Computed values

## K2MnU2Se6 [C2/m]
r2SCAN+rVV10 results
energy above hull: 31 meV/atom
cohesive energy: 4.48 eV/atom
states at Fermi level: 0.23 per eV per atom
unenhanced Sommerfeld coefficient: 6.1 mJ/(mol K²)
density: 5.42 g/cm³
formation energy with spin-orbit coupling: -1.440 eV/atom

## NbVMn [Imma]
r²SCAN results
energy above hull: 48 meV/atom
cohesive energy: 4.88 eV/atom
states at Fermi level: 0.60 per eV per atom
unenhanced Sommerfeld coefficient: 4.23 mJ/(mol K²)
density: 7.59 g/cm³

## Hf9Re4Fe [P6_3/mmc, hexagonal]
r²SCAN results
energy above hull: 0.0 meV/atom
cohesive energy: 6.86 eV/atom
states at Fermi level: 0.70 per eV per atom
unenhanced Sommerfeld coefficient: 23.2 mJ/(mol K²)
density: 15 g/cm³
formation energy with spin-orbit coupling: -0.292 eV/atom

## ScPd6Sn2 [C2/m]
r²SCAN results
energy above hull: 29 meV/atom
cohesive energy: 4.56 eV/atom
states at Fermi level: 0.34 per eV per atom
unenhanced Sommerfeld coefficient: 7.11 mJ/(mol K²)
density: 10.26 g/cm³
formation energy with spin-orbit coupling: -0.646 eV/atom

## MnRhIrPt [Pmmm, orthorhombic]
r²SCAN results
energy above hull: 78 meV/atom
cohesive energy: 5.68 eV/atom
states at Fermi level: 0.67 per eV per atom
unenhanced Sommerfeld coefficient: 6.28 mJ/(mol K²)
density: 15.97 g/cm³
formation energy with spin-orbit coupling: -0.317 eV/atom

## Pb2AlSnS5 [Cmc2_1, orthorhombic]
r²SCAN results
energy above hull: 55 meV/atom
cohesive energy: 3.78 eV/atom
states at Fermi level: 0.27 per eV per atom
unenhanced Sommerfeld coefficient: 5.76 mJ/(mol K²)
density: 5.62 g/cm³
formation energy with spin-orbit coupling: -0.692 eV/atom

## MgNiIr [Imma, orthorhombic]
r²SCAN results
energy above hull: 15 meV/atom
cohesive energy: 4.77 eV/atom
states at Fermi level: 0.68 per eV per atom
unenhanced Sommerfeld coefficient: 4.80 mJ/(mol K²)
density: 10.54 g/cm³
formation energy with spin-orbit coupling: -0.281 eV/atom

## Y4MgGe4 [Pnma]
r²SCAN results
energy above hull: 3 meV/atom
cohesive energy: 4.67 eV/atom
states at Fermi level: 0.47 per eV per atom
unenhanced Sommerfeld coefficient: 9.90 mJ/(mol K²)
density: 5.45 g/cm³

## SrNi9P5 [P6_3/mmc, hexagonal]
r²SCAN results
energy above hull: 0.0 meV/atom
cohesive energy: 4.74 eV/atom
states at Fermi level: 0.54 per eV per atom
unenhanced Sommerfeld coefficient: 19.2 mJ/(mol K²)
density: 6.63 g/cm³

## Eu2VF8 [P-1, triclinic]
r2SCAN+U results
energy above hull: 0.0 meV/atom
states at Fermi level: 0.94 per eV per atom
unenhanced Sommerfeld coefficient: 24.4 mJ/(mol K²)
density: 5.33 g/cm³

## CsCl-type LuPd [Pm-3m]
r²SCAN results
energy above hull: 7 meV/atom
cohesive energy: 5.16 eV/atom
states at Fermi level: 0.52 per eV per atom
unenhanced Sommerfeld coefficient: 2.44 mJ/(mol K²)
density: 11.72 g/cm³

## Sc3In5 [Cmmm, orthorhombic]
r²SCAN results
energy above hull: 22 meV/atom
cohesive energy: 3.48 eV/atom
states at Fermi level: 0.45 per eV per atom
unenhanced Sommerfeld coefficient: 8.40 mJ/(mol K²)
density: 6.54 g/cm³

## Ti3PdZn6 [P2_1/m, monoclinic]
r²SCAN results
energy above hull: 105 meV/atom
cohesive energy: 2.95 eV/atom
states at Fermi level: 0.47 per eV per atom
unenhanced Sommerfeld coefficient: 11.0 mJ/(mol K²)
density: 7.19 g/cm³

## RbKFe2P2 [P4mm, tetragonal]
r2SCAN+rVV10 results
energy above hull: 0.0 meV/atom
cohesive energy: 3.54 eV/atom
states at Fermi level: 0.53 per eV per atom
unenhanced Sommerfeld coefficient: 7.50 mJ/(mol K²)
density: 3.03 g/cm³

## MgGa2As2 [P2/m, monoclinic]
r²SCAN results
energy above hull: 105 meV/atom
cohesive energy: 3.03 eV/atom
states at Fermi level: 0.05 per eV per atom
unenhanced Sommerfeld coefficient: 0.55 mJ/(mol K²)
density: 4.96 g/cm³

## Y2Cu2Sn3 [Cmcm, orthorhombic]
r²SCAN results
energy above hull: 46 meV/atom
cohesive energy: 4.23 eV/atom
states at Fermi level: 0.28 per eV per atom
unenhanced Sommerfeld coefficient: 4.69 mJ/(mol K²)
density: 7.15 g/cm³
formation energy with spin-orbit coupling: -0.539 eV/atom